Simulation summary

Ag3SnSe2S2 in C2 | r2SCAN+rVV10 | ratio of absorption cross-section to particle volume for a small sphere suspended in water at wavelengths of 400 to 700 nm: 8.1 μm²/μm³ | ratio of absorption cross-section to particle volume for a small sphere suspended in water at wavelengths of 700 to 1350 nm: 15 μm²/μm³
Ta5W in Cmmm | r²SCAN | ratio of absorption cross-section to particle volume for a small sphere suspended in water at wavelengths of 400 to 700 nm: 16 μm²/μm³ | ratio of absorption cross-section to particle volume for a small sphere suspended in water at wavelengths of 700 to 1350 nm: 5.2 μm²/μm³
NbIrGa in P-6m2 | r²SCAN | ratio of absorption cross-section to particle volume for a small sphere suspended in water at wavelengths of 400 to 700 nm: 8.8 μm²/μm³ | ratio of absorption cross-section to particle volume for a small sphere suspended in water at wavelengths of 700 to 1350 nm: 5.1 μm²/μm³
RuIrPd2 in R3m | r²SCAN | ratio of absorption cross-section to particle volume for a small sphere suspended in water at wavelengths of 400 to 700 nm: 8.7 μm²/μm³ | ratio of absorption cross-section to particle volume for a small sphere suspended in water at wavelengths of 700 to 1350 nm: 2.4 μm²/μm³